{"formula": "GaHf2O4", "sg": "P21/c", "xc": "r²SCAN", "volume of the unit cell (Z = 10) [Å³]": 891.1}
{"formula": "rhombohedral NbLiO3", "sg": "R3m", "xc": "r2SCAN+D3(BJ)-ATM", "volume of the unit cell (hexagonal axes, 15 atoms) [Å³]": 185.1}
{"formula": "tetragonal In2CuAgSe4", "sg": "I-42m", "xc": "PBEsol", "volume of the unit cell [Å³]": 409.5, "number of formula units Z": 2, "volume per atom [Å³]": 25.59}
{"formula": "orthorhombic BiInHf4", "sg": "Cmmm", "xc": "PBEsol", "volume of the unit cell (Z = 2) [Å³]": 259.8, "volume per atom [Å³]": 21.65}